First-principles data

| formula | symmetry | functional | result |
|---|---|---|---|
| La3MgGaSe7 | P6_3 | r2SCAN+rVV10 | volume of the unit cell 619.0 Å³; number of atoms in the cell 24 |
| PbCdSSe | R3m | WC | volume of the unit cell (hexagonal axes, Z = 3) 366.7 Å³ |
| Ga2AsCl | Pmn21 | DFT-PBEsol | volume of the unit cell 208.0 Å³; number of atoms in the cell 8 |
| ordered Hf0.4Zr0.2Ti0.4N | R3m | PET-OMat-S (machine-learned potential) | volume of the unit cell (hexagonal axes, 30 atoms) 328.7 Å³ |
| Ag4Al | Immm | DFT-r2SCAN | volume of the unit cell 168.0 Å³; number of formula units Z 2 |
| Hf2V5Ni3 | P4/mmm | DFT-r2SCAN | volume of the unit cell (10 atoms) 141.4 Å³ |
| Rb2LiIrO6 | Fm-3m | MS0 | volume of the unit cell (Z = 4) 560.6 Å³ |
| BaPbO3 | Imma | DFT-r2SCAN | volume of the unit cell 315.8 Å³; number of atoms in the cell 20; volume per atom 15.79 Å³ |